[r²SCAN+U] Cu2VO3 (P21) (remark: the magnetic order is undecided): magnetic moment = 1.00 μB/formula unit
[r²SCAN+rVV10] LiAsClF5 (P1): net magnetic moment = 0.00 μB/formula unit
[rVV10] CaSb2RuO6 (No. 146) (remark: another spin order may be lower): magnetic moment = 2.01 μB/formula unit
[LDA] CoCuPt2NiAl5 (No. 38): magnetic moment per formula unit = 0.10 μB